Simulation summary

* Sc₄TiAl (#65): DFT-r2SCAN net magnetization 0.00 μB/atom
* CuGaSnS₄ (#82), temperature: 300: DFT-PBEsol c-axis lattice thermal conductivity at room temperature (BTE, PBEsol) 11.16 W m⁻¹ K⁻¹
* ordered YSi₀.₅Ge₀.₅ (#38): HSEsol electronic density of states near the Fermi level (within about 0.4 eV) 0.404 states/eV per atom, maximum zone-centre vibrational frequency of the computational cell 313.5 cm⁻¹, mixing energy relative to YSi and YGe in the Cmcm structure 6.253 meV per atom
* Ba₂MnTiO₆ (#166), 600 K: r2SCAN+U 50% quantile of the κL-weighted phonon frequency distribution 63 cm⁻¹, 90% quantile of the κL-weighted phonon frequency distribution 278 cm⁻¹
* SbRh₃ (#221): DFT-PBEsol heat of formation -0.26 eV/atom
* CuGe₂P₃ (#9), n-type conduction: HSE06 + spin-orbit coupling Seebeck coefficient S at T = 600 K and doping concentration 1e+18 cm⁻³ -464 uV/K, Seebeck coefficient S at T = 600 K and doping concentration 1e+19 cm⁻³ -274 uV/K, Seebeck coefficient S at T = 600 K and doping concentration 1e+20 cm⁻³ -124 uV/K, Seebeck coefficient S at T = 600 K and doping concentration 1e+21 cm⁻³ -75 uV/K
* YAuPd₄ (#216): PET-OMat-S (machine-learned potential) G_Hill 48.97 GPa, VRH Young's modulus 130.6 GPa, stiffness matrix element C11 182.2 GPa, stiffness matrix element C12 105.2 GPa, stiffness matrix element C44 57.54 GPa, νH 0.334
* Ba₃Au₈ (#71): DFT-r2SCAN L* 73, CIELAB red-green coordinate a* 3, colour coordinate b* 9, CIELAB chroma C* 9
* Ag3NbTe2S2 (Cmm2): DFT-HSE06 high-frequency dielectric constant ε∞ 5.69, index of refraction 2.39, double refraction 0.162, electronic zero-frequency reflectivity R(0) 0.168, αe 33.9 Å³ per formula unit
* Na2Zn2Si2O7 (Ama2): DFT-r2SCAN (remark: signs depend on the cell's orientation) piezoelectric coefficient e15 -0.01 C m⁻², piezoelectric coefficient e24 0.49 C m⁻², piezoelectric coefficient e31 0.11 C m⁻², piezoelectric coefficient e32 0.14 C m⁻², piezoelectric coefficient e33 -0.55 C m⁻²
* MgIn₄SnSe₈ (#160): r2SCAN+rVV10 Mg–Se nearest-neighbor distance 2.57 Å, In–Se nearest-neighbor distance 2.61 Å, Sn–Se nearest-neighbor distance 2.86 Å
* PdAgAu6 (Amm2): DFT-r2SCAN heat of formation -0.07 eV/atom